We ran r2SCAN+rVV10 with HSE06 band edges on Hg on Mg's site in MgHgSn2P4 (I-4) (in the growth that favours it most) and found that its energy of formation for net charge 0 with the electron chemical potential at the VBM is 0.16 eV.
When nitrogen incorporated on the selenium sublattice in rhombohedral CdIn$_{4}$As$_{4}$Se (No. 160) (in the growth environment that most promotes this defect) is calculated with r2SCAN+rVV10 with HSE06 band edges, the energy of formation for net charge 0 with the electron chemical potential at the VBM is 2.49 eV and the energy of formation for net charge -1 with the electron chemical potential at the VBM is 2.53 eV.
We ran r2SCAN+rVV10 with HSE06 band edges on Ce on In's site in InAlSb2 (I-42d) (in the growth that favours it most) and found that its energy of formation for net charge +1 with the electron chemical potential at the VBM is 2.24 eV, its energy of formation for net charge 0 with the electron chemical potential at the VBM is 2.24 eV, its energy of formation for net charge -2 with the electron chemical potential at the VBM is 5.29 eV and its energy of formation for net charge -3 with the electron chemical potential at the VBM is 7.16 eV.
We ran r2SCAN with HSE06 band edges on the indium self-interstitial in wolframite indium tantalate (No. 13) (in the growth environment that most promotes this defect) (remark: further charges may be stable) and found that its energy of formation for net charge +3 with the electron chemical potential at the VBM is -6.24 eV and its energy of formation for net charge +2 with the electron chemical potential at the VBM is -2.12 eV.
We ran r2SCAN+rVV10 with HSE06 band edges on Al on Mg's site in NiAs-type MgTe (P63/mmc) (in the growth that favours it most) (remark: further charges may be stable) and found that its energy of formation for net charge +1 with the electron chemical potential at the VBM is -0.34 eV and its energy of formation for net charge -1 with the electron chemical potential at the VBM is 2.85 eV.
We ran r2SCAN with HSE06 band edges on chlorine incorporated on the sulfur sublattice in orthorhombic Mg$_{3}$SeS$_{2}$ (No. 71) (in the growth environment that most promotes this defect) (remark: further charges may be stable) and found that its energy of formation for net charge +1 with the electron chemical potential at the VBM is -2.08 eV and its energy of formation for net charge 0 with the electron chemical potential at the VBM is 1.12 eV.
When erbium incorporated on the indium sublattice in zinc-blende indium phosphide (No. 216) (in the growth environment that most promotes this defect) is calculated with r2SCAN+rVV10 with HSE06 band edges, the energy of formation for net charge 0 with the electron chemical potential at the VBM is 1.65 eV.
When selenium on the arsenic site in rhombohedral HgInAsSe (No. 160) (in the growth environment that most promotes this defect) is calculated with r2SCAN+rVV10 with HSE06 band edges (remark: Its formation energy is below zero at every Fermi level, so either the crystal takes up this defect in bulk, or a competing phase that would limit it isn't listed), the energy of formation for net charge +1 with the electron chemical potential at the VBM is -0.36 eV and the energy of formation for net charge 0 with the electron chemical potential at the VBM is -0.16 eV.
We ran r2SCAN with HSE06 band edges on an O-site vacancy (V_O) in BaHfO₉Si₃ (P-6c2) (6k site at (0.42, 0.28, 0.25), growth conditions most favorable to the defect) and found that its energy of formation for net charge +2 with the electron chemical potential at the VBM is -4.07 eV, its energy of formation for net charge +1 with the electron chemical potential at the VBM is -1.11 eV, its energy of formation for net charge 0 with the electron chemical potential at the VBM is 1.21 eV, its energy of formation for net charge -1 with the electron chemical potential at the VBM is 7.31 eV and its energy of formation for net charge -2 with the electron chemical potential at the VBM is 14.02 eV.
When a vacant copper site in monoclinic CuAuSe$_{4}$ (No. 11) (in the growth environment that most promotes this defect) is calculated with r2SCAN with HSE06 band edges, the energy of formation for net charge 0 with the electron chemical potential at the VBM is 0.69 eV and the energy of formation for net charge -1 with the electron chemical potential at the VBM is 0.72 eV.
When lanthanum incorporated on the barium sublattice in orthorhombic BaMgTe$_{2}$ (No. 62) (in the growth environment that most promotes this defect) is calculated with r2SCAN+rVV10 with HSE06 band edges, the energy of formation for net charge +1 with the electron chemical potential at the VBM is -1.41 eV, the energy of formation for net charge 0 with the electron chemical potential at the VBM is 0.52 eV and the energy of formation for net charge -1 with the electron chemical potential at the VBM is 2.88 eV.
We ran r2SCAN with HSE06 band edges on Li on Sr's site in Sr3Ga4O9 (P-1) (site 2i at 0.06 0.05 0.19, in the growth that favours it most) and found that its energy of formation for net charge +1 with the electron chemical potential at the VBM is 2.42 eV, its energy of formation for net charge 0 with the electron chemical potential at the VBM is 2.45 eV and its energy of formation for net charge -1 with the electron chemical potential at the VBM is 4.19 eV.
When zinc on the nitrogen site in orthorhombic Zn$_{2}$TaN$_{3}$ (No. 36) (4a position, fractional coordinates 0, 0.35, 0.86, equilibrated with the crystal's decomposition phases) is calculated with r2SCAN with HSE06 band edges (remark: further charges may be stable), the energy of formation for net charge +2 with the electron chemical potential at the VBM is 1.54 eV, the energy of formation for net charge +1 with the electron chemical potential at the VBM is 3.33 eV, the energy of formation for net charge 0 with the electron chemical potential at the VBM is 5.69 eV, the energy of formation for net charge -1 with the electron chemical potential at the VBM is 8.25 eV and the energy of formation for net charge -2 with the electron chemical potential at the VBM is 11.53 eV.
When Ni on Zn's site in Zn2GeSiN4 (I-4) (site 2c at 0 0.5 0.25, in equilibrium with the phases into which the crystal would decompose) is calculated with r2SCAN with HSE06 band edges, the energy of formation for net charge +2 with the electron chemical potential at the VBM is 2.07 eV, the energy of formation for net charge +1 with the electron chemical potential at the VBM is 1.42 eV, the energy of formation for net charge 0 with the electron chemical potential at the VBM is 2.56 eV, the energy of formation for net charge -1 with the electron chemical potential at the VBM is 5.87 eV and the energy of formation for net charge -2 with the electron chemical potential at the VBM is 10.65 eV.
When oxygen incorporated on the nitrogen sublattice in orthorhombic Zn$_{3}$WN$_{4}$ (No. 31) (2a position, fractional coordinates 0, 0.83, 0.15, equilibrated with the crystal's decomposition phases) is calculated with r2SCAN with HSE06 band edges, the energy of formation for net charge +1 with the electron chemical potential at the VBM is -1.76 eV, the energy of formation for net charge 0 with the electron chemical potential at the VBM is 1.34 eV and the energy of formation for net charge -1 with the electron chemical potential at the VBM is 4.97 eV.
We ran r2SCAN+rVV10 with HSE06 band edges on a vacant barium site in orthorhombic BaIn$_{2}$Se$_{4}$ (No. 70) (Wyckoff position 8b at (0.12, 0.12, 0.62), most favourable chemical potential limit for the defect) and found that its energy of formation for net charge +4 with the electron chemical potential at the VBM is 1.55 eV, its energy of formation for net charge +2 with the electron chemical potential at the VBM is 0.85 eV, its energy of formation for net charge +1 with the electron chemical potential at the VBM is 2.21 eV, its energy of formation for net charge 0 with the electron chemical potential at the VBM is 2.18 eV, its energy of formation for net charge -1 with the electron chemical potential at the VBM is 2.93 eV and its energy of formation for net charge -2 with the electron chemical potential at the VBM is 3.88 eV.